* Au3Sn4 intermetallic (#166): HSE06 heat of formation -0.03 eV/atom
* barium niobium oxide (Ba3Nb2O7) (#139): r2SCAN optical dielectric constant (real part, 633 nm) 0.07, imaginary part of the relative permittivity at 633 nm 0.34
* Sc2NiPt2 (Immm): r2SCAN Fermi-level density of states 0.91 per eV per atom
* La3RhGa intermetallic (#12): r2SCAN ε2 at 0.5 eV excluding the intraband (Drude) term 75, ε2 at 0.75 eV excluding the intraband (Drude) term 49, ε2 at 1 eV excluding the intraband (Drude) term 34, ε2 at 1.25 eV excluding the intraband (Drude) term 29, ε2 at 1.5 eV excluding the intraband (Drude) term 28, ε2 at 2 eV excluding the intraband (Drude) term 21
* MoRu2 (P63/mmc): r2SCAN 4d-projected local density of states at the Fermi level per eV per molybdenum atom 1.05, 4d-projected local density of states at the Fermi level per eV per ruthenium atom 1.06
* silver cadmium tin telluride (Ag2CdSnTe4) (#121): HSEsol average volume per atom 32.7 Å³/atom
* strontium bismuth indium oxide (Sr2BiInO6) (#14), at 600 K: r2SCAN median phonon mean free path for heat conduction 15 nm, v_median of heat-carrying phonons 2.8 km/s, median phonon lifetime (heat-carrying modes) 4.8 ps
* indium gallium aluminum phosphide (In3GaAl3P7) (#44), neutral interstitial Li atom (Li_i), 28-atom cell, from the pure elements: vdW-DF3-opt2 (remark: doubtful: it includes the strain energy of another functional's geometry) E_form 0.40 eV
* ScZrPd2Zn2 intermetallic (#164): r2SCAN zz component of the Sc electric-field-gradient tensor in its principal axis system 1.05 ×10²¹ V/m², quadrupole asymmetry parameter for scandium 0.00, Sc quadrupolar coupling constant CQ (absolute value) 5.58 MHz, highest Sc NQR frequency 1.20 MHz, zz component of the Zr electric-field-gradient tensor in its principal axis system 3.53 ×10²¹ V/m², quadrupole asymmetry parameter for zirconium 0.00
* YCoP (I41md): r2SCAN (remark: metallic, and in good metals electrons carry most of the heat) Pugh ratio (K/G) 2.05, longitudinal sound velocity 5.95 km/s, S-wave velocity VS 3.23 km/s, average sound velocity 3.61 km/s, TD 420 K, minimum lattice thermal conductivity 1.1 W/mK
* Bi3AsS6 (P21/m): r2SCAN + SOC (remark: The undoped crystal's own electrons and holes change the coefficient by 10 μV/K or more up to 10¹⁸ per cm³ at 600 K and up to 10²⁰ at 900 K, and the second set's often at heavier doping and lower temperature too. Those values, of which some even have their sign reversed, hang on the gap, and on giving electrons and holes the same relaxation time. r2SCAN usually makes a gap too narrow. HSE06 gives these bands a gap of 0.95 eV) intrinsic electrical conductivity divided by the relaxation time at 600 K 0.028 ×10¹⁸ per Ω m s, intrinsic electrical conductivity divided by the relaxation time at 900 K 0.30 ×10¹⁸ per Ω m s
* F1 N1 Sr2 (#166), at 300 K: r2SCAN lattice contribution to the thermal conductivity 2.5 W/mK, isotope-pure lattice thermal conductivity (LTC) 2.5 W/mK, phonon thermal conductivity κph in grains of size 100 nm 2.2 W/mK, lattice heat diffusivity 1.2 mm²/s, isochoric heat capacity per unit volume 2.01 MJ/(m³ K), heat-capacity-weighted anharmonic linewidth (% of frequency) 5.7
* potassium tantalum fluoride (KTaF6) (#225): r2SCAN E_above_hull 13 meV per atom, cohesive energy (E_coh) 5.26 eV/atom, density 2.94 g/cm³, ΔHf (incl. SOC) -3.498 eV/atom
* BaSrCaMg intermetallic (#6), 2 + 2 superlattice: MACE-MPA-0 (machine-learned potential) heat of formation -0.01 eV/atom
* tetragonal InGaP2(112) [zincblende (110)]/cubic Si(110) junction, fit 2: r2SCAN+rVV10 with dielectric-dependent hybrid r2SCAN band edges (remark: not checked against measurements) valence band offset (film relative to the substrate) -0.28 eV, conduction band offset (film relative to the substrate) 0.50 eV
* Cu1 La1 S1 Se1 (#14): r2SCAN shifted to the HSE06 gap calculated optical absorption onset relative to Eg 0.06 eV, lowest photon energy with direct absorption coefficient α_dir ≥ 10 μm⁻¹ 2.62 eV, coefficient of direct absorption for 589 nm light 3.2 per μm, ideal PCE at 0.5 μm absorber thickness (direct transitions only) 27.0 %
* Sr3AgZn (P21/m): r2SCAN density 4.08 g/cm³, energy above the convex hull of competing phases 18 meV per atom, density of states at the Fermi level 0.68 per eV per atom
* barium iron nitride (BaFeN3) (#63): r2SCAN average volume per atom 15.2 Å³/atom
* bismuth arsenide (Bi3As) (#160): r2SCAN+rVV10 color coordinate L* 89, CIELAB red-green coordinate a* -2, b* (CIELAB color) -2, CIE 1976 a,b chroma 3
* P63/mmc Nb2GaC(0001) on P63/mmc AuSn(10-10): r2SCAN+rVV10 ideal work of separation 3.18 J/m2, shortest interatomic distance across the interface 2.83 angstrom, contact potential difference (CPD) 0.331 eV
* La3RuSn intermetallic (#6): r2SCAN heat of formation -0.61 eV/atom
* Ta2W3 (R-3m), (10-11) surface, 15.0 Å film: HSE06 calculated energy band gap 0.00 eV
* alarsite (AlAsO4), native O interstitial (O_i): r2SCAN with HSE06 band edges ZPL energy for hole capture by the -1 charge state 3.50 eV, structural relaxation energy after a defect of charge -1 captures a hole 2.30 eV, PL peak position for radiative hole capture by the -1 charge state 1.20 eV, full width at half maximum of the emission band at 300 K for hole capture at charge -1 0.86 eV
* Ga2AlP2Bi (Imm2): HSE06 (remark: doubtful) calculated direct gap Eg,dir 0.804 eV